DFT results

PBEsol, with HSE06's band energies gives zinc blende BeSe a percentage of hole resistivity due to acoustic phonon scattering (rounded to the nearest 5%) of 25 %, a hole momentum relaxation time of 110 fs, a hole mobility μh along the most favorable axis, calculated with full matrix elements of 350 cm2/V·s, a magnitude of the thermoelectric power α for hole doping of 10¹⁸ cm⁻³ within that model of 420 uV/K, a density of states effective mass m*d of holes from HSE06 bands of 0.86 m_0 and a hole weighted mobility μw (mobility × DOS mass^(3/2)) of 290 cm2/V·s.